When the CaMo6S8(10-11) surface (R-3) (outermost layer Ca, subsurface S) is calculated with r²SCAN, the vacuum work function is 3.33 eV. We ran r²SCAN on Sc4HfIr5 (P4/mmm) and found that its DOS at the Fermi level is 0.27 per eV per atom. When Lu2RuNi3 (R-3m) is calculated with PBEsol, the lowest ω_opt(Γ) (< 0 if imaginary) is 99.99 cm⁻¹. We ran r²SCAN with HSE06 band edges on the point defect Co_{Zr} in monoclinic ZrO2 (P21/c) (growth conditions most conducive to defect formation) and found that its E_form at the VBM (q = 0) is 2.78 eV, its E_form at the VBM (q = -1) is 4.18 eV and its E_form at the VBM (q = -2) is 6.55 eV. We ran r²SCAN on Y2TaPt4Si3 (P-4m2) and found that its C11 is 242 GPa, its C12 is 101 GPa, its C13 is 155 GPa, its C33 is 245 GPa, its C44 is 60.8 GPa and its C66 is 24.3 GPa. We ran r²SCAN on Mo2MnB2 (Immm) and found that its ratio of absorption cross-section to particle volume for a small sphere suspended in water at wavelengths of 400 to 700 nm is 12 μm²/μm³ and its ratio of absorption cross-section to particle volume for a small sphere suspended in water at wavelengths of 700 to 1350 nm is 4.1 μm²/μm³. When CaWO4 (I41/a) is calculated with r²SCAN, the (∂Eg/∂T)_V at room temperature is -1.03 meV/K, the electron-phonon zero-point renormalization of the band gap (fixed lattice) is -691 meV and the fixed-lattice el-ph ΔEg(300 K) including ZPR is -853 meV. We ran r²SCAN on Mo9Ni7P6 (P-1) and found that its Fermi-level DOS projected onto Mo 4d orbitals (per eV per Mo atom) is 1.02, its Fermi-level DOS projected onto Ni 3d orbitals (per eV per Ni atom) is 0.55 and its Fermi-level DOS projected onto P 3p orbitals (per eV per P atom) is 0.094. We ran r²SCAN on PtAuBi (F-43m) and found that its Bader volume averaged over Pt sites is 21.2 Å^3, its Bader volume averaged over Au sites is 23.6 Å^3 and its Bader volume averaged over Bi sites is 23.0 Å^3. When Ba0.5Pb0.5Zr0.25Sn0.75O3/LaScO3 (substrate: Ba0.5Pb0.5Zr0.25Sn0.75O3(001)) is calculated with a dielectric-dependent hybrid with spin–orbit coupling (remark: this method failed a lab check: barrier for electrons), the conduction band offset ΔEc (positive if lower in Ba0.5Pb0.5Zr0.25Sn0.75O3) is 1.711 eV. When the KAuO2 (010)/monoclinic Ga2O3 (100) interface is calculated with r²SCAN+rVV10 with HSE06 band edges, the valence band offset ΔEv (positive if lower in Ga2O3) is 3.19 eV and the conduction band offset ΔEc (positive if lower in Ga2O3) is 1.92 eV. We ran HSE06 on Mg on In's site next to Mo on In's site in bixbyite In2O3 (Ia-3) and found that its (2+/+) level relative to the valence band maximum is 1.98 eV and its (2+/+) level's depth below the conduction band minimum is 0.63 eV. We ran LDA on BiMoN3 (Pmc21) (constrained to the YMoN3 lattice) and found that its calculated E_gap is 0.60 eV. When MnPt7 (Fm-3m) is calculated with r²SCAN, the slope of ln(magnetic moment) vs. ln(volume) is 0.31 and the inverse volume compressibility is 249 GPa. We ran PBEsol on Li3Lu2ScPt3Pb3 (Imm2) and found that its lowest ω_opt(Γ) (< 0 if imaginary) is 48.65 cm⁻¹. We ran MACE-MPA-0 (machine-learned potential) on Mn6In3GaAl2 (Cm) (remark: doubtful: it relaxed to a cell whose proportions differ from the given one's by over 8%) and found that its average volume per atom is 15.5 A^3/atom.